Computed values

1. In$_{3}$VO$_{6}$ (space group R$\bar{3}$, rhombohedral): r2SCANh maximum local magnetic moment 1.55 μB, volume magnetization μ$_{0M}$ 0.19 T, E(lowest non-FM order) − E(FM) -1 meV per magnetic atom
2. NbFeSi (space group Pnma): r2SCAN Bader volume averaged over Nb sites 14.0 Å³, Bader volume averaged over Fe sites 12.2 Å³, Bader volume averaged over Si sites 15.4 Å³
3. Mg3ZnSe4 (space group P-43m), Zn on Se's site: HSE06 (0/−) thermodynamic transition level above the valence band edge 3.25 eV, (0/−) thermodynamic transition level below the conduction band edge 0.00 eV
4. stibivanite (VSb$_{2}$O$_{5}$) (space group C2/c, monoclinic): r2SCAN+U elastic constant C$_{46}$ 0.2 GPa
5. TaNiRhPd (space group Pmmm, orthorhombic): r2SCAN minimum Ni–Pd interatomic distance 2.65 Å, minimum Ta–Rh interatomic distance 2.65 Å
6. ScCu$_{2}$P$_{2}$ (space group P$\bar{3}$m1, trigonal): r2SCAN electron–phonon coupling constant times mean square phonon energy (r2SCAN, including any spin–orbit correction) 223 meV², Allen–Dynes logarithmic average frequency 21.0 meV
7. a-Zr$_{0.56}$Si$_{0.28}$Al$_{0.11}$Hf$_{0.05}$O$_{1.95}$: r2SCAN (remark: a learned potential made the glass) dielectric constant κ (static) 13.564
8. Gd$_{2}$Fe$_{17}$C$_{3}$ (space group R$\bar{3}$m, rhombohedral): r2SCAN average partial charge on gadolinium by Bader partitioning 1.62 e, average partial charge on iron by Bader partitioning 0.06 e, average partial charge on carbon by Bader partitioning -1.40 e
9. KNa$_{2}$Sb (space group R3m, rhombohedral): PET-MAD-S 1.6 (machine-learned potential) lowest ω$_{opt}$(Γ) (< 0 if imaginary) 65.66 cm-1
10. CdSb$_{2}$Br$_{2}$ (space group R$\bar{3}$m, rhombohedral), temperature: 900, bands: hse06, carriers: electrons, doping: 19: phonons at Γ and the response to a field (r2SCAN+D4) static dielectric constant used in AMSET 9.3, effective polar-optical-phonon (POP) energy 17 meV
11. Nb$_{2}$Au, (100) film, about 8 Å thick: r2SCAN work function 3.71 eV
12. CaTeO$_{3}$ (space group P2$_{1}$/c, monoclinic): r2SCAN+SOC energy separation of the spin-split valence bands 0.00 meV, VB spin-splitting coefficient α 0.00 eV Å, spin-splitting energy ΔE (CB) 0.00 meV, linear spin-splitting coefficient of the conduction band 0.00 eV Å
13. Pnma BaI$_{2}$(100)/Fm$\bar{3}$m HfO$_{2}$(110) interface: r2SCAN+rVV10 with HSE06 band edges VBO (film − the substrate) -0.733 eV, CBO (film − the substrate) -2.27 eV
14. Fm-3m CaF2(110) on F-43m CdTe(110): r2SCAN+rVV10 W$_{sep}$ 0.26 J m-2, shortest nearest-neighbour distance across the interface 2.26 Å, interface dipole -1.23 eV
15. WFeCo$_{2}$ (space group Fm$\bar{3}$m, cubic): r2SCAN occupation n_5d per W atom 5.3, normalized first moment of the occupied W 5d projected density of states about E$_{F}$ -3.45 eV, occupation n_3d per Fe atom 6.6, normalized first moment of the occupied Fe 3d projected density of states about E$_{F}$ -3.74 eV, occupation n_3d per Co atom 7.7, normalized first moment of the occupied Co 3d projected density of states about E$_{F}$ -3.32 eV
16. La3Pd3Ga8 (space group Immm): r2SCAN interband imaginary permittivity ε″ at 0.5 eV 32, interband imaginary permittivity ε″ at 0.75 eV 29, interband imaginary permittivity ε″ at 1 eV 33, interband imaginary permittivity ε″ at 1.25 eV 32, interband imaginary permittivity ε″ at 1.5 eV 33, interband imaginary permittivity ε″ at 2 eV 30